Computed values

Mg<sub>5</sub>Se<sub>4</sub>S (No. 71), Mg<sub>i</sub>, defect formation energy minimized over growth conditions by r²SCAN with HSE06 band edges (remark: further charges may be stable) → formation energy at the VBM for charge state +2 -1.28 eV
BaAl<sub>4</sub>O<sub>7</sub> (No. 31), O<sub>i</sub>, defect formation energy minimized over growth conditions by r²SCAN with HSE06 band edges (remark: further charges may be stable) → formation energy at the VBM for charge state +1 1.58 eV, formation energy at the VBM for charge state 0 2.54 eV, formation energy at the VBM for charge state -1 5.06 eV, formation energy at the VBM for charge state -2 7.77 eV
CaBi<sub>2</sub>O<sub>4</sub> (No. 12), La<sub>Ca</sub>, defect formation energy minimized over growth conditions by r²SCAN with HSE06 band edges → formation energy at the VBM for charge state +1 -1.35 eV, formation energy at the VBM for charge state 0 1.54 eV, formation energy at the VBM for charge state -1 5.02 eV
Bi2Te2O5(TeO3)2 (P21/c), Fe on Te's site, site 4e at 0.04 0.16 0.25, in the growth that favours it most by r²SCAN with HSE06 band edges (remark: further charges may be stable) → formation energy at the VBM for charge state -1 3.73 eV
chalcopyrite AgInTe<sub>2</sub>, In<sub>i</sub>, defect formation energy minimized over growth conditions by r²SCAN+rVV10 with HSE06 band edges → formation energy at the VBM for charge state +1 1.05 eV, formation energy at the VBM for charge state 0 2.03 eV, formation energy at the VBM for charge state -1 3.25 eV
rhombohedral BaTiO<sub>3</sub>, Cr<sub>i</sub>, defect formation energy minimized over growth conditions by r²SCAN with HSE06 band edges (remark: further charges may be stable) → formation energy at the VBM for charge state +4 -5.16 eV
Cd(CH<sub>4</sub>N<sub>2</sub>S)<sub>2</sub>(SCN)<sub>2</sub>·2H<sub>2</sub>O (No. 2), v<sub>H</sub>, Wyckoff 2i, x = 0.07, y = 0.38, z = 0.34, at equilibrium with the decomposition phases by r²SCAN+rVV10 with HSE06 band edges (remark: further charges may be stable) → formation energy at the VBM for charge state +1 1.66 eV, formation energy at the VBM for charge state 0 2.08 eV, formation energy at the VBM for charge state -1 3.54 eV
Mg<sub>3</sub>ZnTe<sub>4</sub> (No. 215), Zn<sub>Mg</sub>, defect formation energy minimized over growth conditions by r²SCAN+rVV10 with HSE06 band edges → formation energy at the VBM for charge state +2 0.88 eV, formation energy at the VBM for charge state 0 0.06 eV
CaTiSiO5 (C2/c), F on O's site, site 4e at 0 0.07 0.25, in the growth that favours it most by r²SCAN with HSE06 band edges (remark: further charges may be stable; Its formation energy is below zero at every Fermi level, so either the crystal takes up this defect in bulk, or a competing phase that would limit it isn't listed) → formation energy at the VBM for charge state +1 -4.10 eV, formation energy at the VBM for charge state 0 -0.22 eV
Cu<sub>2</sub>MgSnTe<sub>4</sub> (No. 82), Li<sub>Mg</sub>, defect formation energy minimized over growth conditions by r²SCAN+rVV10 with HSE06 band edges → formation energy at the VBM for charge state 0 0.43 eV, formation energy at the VBM for charge state -1 0.48 eV
SrCa<sub>4</sub>O<sub>5</sub> (No. 12), La<sub>Ca</sub>, 4i site at (0.4, 0, 0.6), under the growth conditions most favorable for the defect by r²SCAN with HSE06 band edges (remark: further charges may be stable) → formation energy at the VBM for charge state +1 -3.81 eV
ZnGa<sub>2</sub>SiAs<sub>4</sub> (No. 121), Al<sub>Si</sub>, defect formation energy minimized over growth conditions by r²SCAN with HSE06 band edges → formation energy at the VBM for charge state 0 0.59 eV, formation energy at the VBM for charge state -1 0.61 eV
Sr<sub>2</sub>RhSbO<sub>6</sub> (No. 14), Sb<sub>Rh</sub>, defect formation energy minimized over growth conditions by r²SCAN with HSE06 band edges (remark: further charges may be stable) → formation energy at the VBM for charge state +2 -1.81 eV
CaAl<sub>4</sub>S<sub>7</sub> (No. 31), Al<sub>S</sub>, Wyckoff site 4b, x = 0.24, y = 0.82, z = 0.35, growth conditions minimizing the defect formation energy by r²SCAN with HSE06 band edges (remark: further charges may be stable) → formation energy at the VBM for charge state -3 13.90 eV
Bi<sub>2</sub>(SeO<sub>3</sub>)<sub>3</sub> (No. 14), H<sub>i</sub>, defect formation energy minimized over growth conditions by r²SCAN with HSE06 band edges → formation energy at the VBM for charge state +1 -1.62 eV, formation energy at the VBM for charge state 0 1.76 eV, formation energy at the VBM for charge state -1 4.33 eV
2H-CuInO2 (P63/mmc), C on O's site, in the growth that favours it most by r²SCAN with HSE06 band edges → formation energy at the VBM for charge state 0 6.53 eV, formation energy at the VBM for charge state -1 7.81 eV, formation energy at the VBM for charge state -2 9.83 eV
PdGeSeS<sub>2</sub> (No. 12), Pd<sub>Ge</sub>, defect formation energy minimized over growth conditions by r²SCAN+rVV10 with HSE06 band edges → formation energy at the VBM for charge state +2 2.15 eV, formation energy at the VBM for charge state +1 2.00 eV, formation energy at the VBM for charge state 0 2.28 eV, formation energy at the VBM for charge state -1 3.28 eV, formation energy at the VBM for charge state -2 5.03 eV, formation energy at the VBM for charge state -3 7.76 eV
t-ZrO<sub>2</sub>, Si<sub>Zr</sub>, defect formation energy minimized over growth conditions by r²SCAN with HSE06 band edges → formation energy at the VBM for charge state +4 -3.24 eV, formation energy at the VBM for charge state +3 -2.20 eV, formation energy at the VBM for charge state 0 1.69 eV, formation energy at the VBM for charge state -1 8.13 eV, formation energy at the VBM for charge state -2 13.39 eV
Y<sub>3</sub>IrO<sub>6</sub> (No. 148), C<sub>O</sub>, Wyckoff position 18f (0.03, 0.2, 0.89), at the chemical potential limit most favorable to the defect by r²SCAN with HSE06 band edges → formation energy at the VBM for charge state -2 11.51 eV
Cd<sub>4</sub>Se<sub>3</sub>S (No. 31), F<sub>S</sub>, defect formation energy minimized over growth conditions by r²SCAN+rVV10 with HSE06 band edges (remark: further charges may be stable) → formation energy at the VBM for charge state +1 -0.32 eV, formation energy at the VBM for charge state -1 3.01 eV
wurtzite AlSb (P63mc), Te on Sb's site, in the growth that favours it most by r²SCAN+rVV10 with HSE06 band edges → formation energy at the VBM for charge state +1 -0.28 eV, formation energy at the VBM for charge state -1 2.72 eV
cubic antiperovskite Sr<sub>3</sub>SnO, Cl<sub>O</sub>, defect formation energy minimized over growth conditions by r²SCAN+rVV10 with HSE06 band edges (remark: further charges may be stable) → formation energy at the VBM for charge state +1 1.09 eV, formation energy at the VBM for charge state 0 1.25 eV
Mg<sub>3</sub>ZnSe<sub>4</sub> (No. 215), Se<sub>Zn</sub>, defect formation energy minimized over growth conditions by r²SCAN+rVV10 with HSE06 band edges → formation energy at the VBM for charge state +2 0.43 eV, formation energy at the VBM for charge state +1 0.82 eV, formation energy at the VBM for charge state 0 1.69 eV, formation energy at the VBM for charge state -1 3.90 eV, formation energy at the VBM for charge state -2 6.20 eV, formation energy at the VBM for charge state -3 9.85 eV
Cu<sub>3</sub>VSe<sub>4</sub> (No. 215), H<sub>i</sub>, defect formation energy minimized over growth conditions by r²SCAN with HSE06 band edges → formation energy at the VBM for charge state +1 1.24 eV, formation energy at the VBM for charge state 0 2.00 eV, formation energy at the VBM for charge state -1 3.31 eV